{"compound": "RbNiN2", "space_group": "P4/mmm", "system": "spin-orbit: if heavy", "method": "r2SCAN", "electron-phonon-coupling-weighted log-average phonon energy [meV]": 12.7, "product λ⟨ω²⟩ of EPC constant and mean square phonon frequency in r2SCAN, with any SOC correction [meV²]": 582}
{"compound": "Sr2Ag5Ga5", "space_group": "Pmmm", "method": "PBEsol", "electron-phonon-coupling-weighted log-average phonon energy [meV]": 9.4, "London penetration depth λL in the clean limit [nm]": 45, "ξ_clean [nm]": 376, "Fermi-surface variation of the superconducting energy gap Δ [%]": 73, "λ⟨ω²⟩ [meV²]": 77}